| Compound | Symmetry | Case | Method | Result |
|---|---|---|---|---|
| monoclinic Bi4PdO7 | C2/m, monoclinic | - | r2SCAN+SOC | valence-band spin splitting 0.00 meV; linear spin-splitting coefficient for holes 0.00 eV Å; conduction-band spin splitting 0.00 meV; conduction band spin splitting parameter αc 0.00 eV Å |
| monoclinic Sn(SeO3)2 | P21/c, monoclinic | O-site N (N_O), 4e site, x = 0.35, y = 0.65, z = 0.58, in the growth limit that most favours the defect | r2SCAN with HSE06 band edges | defect formation enthalpy with the Fermi energy at midgap 3.98 eV |
| In3Ga2AlP6 | Pm | - | GLLB-SC | calculated smallest valence-to-conduction band gap at the same k-point 2.083 eV |
| orthorhombic La2MgN | Imma, orthorhombic | - | r2SCAN+rVV10 | magnetic polarization J 0.022 T; DOS spin polarization at EF 13 % |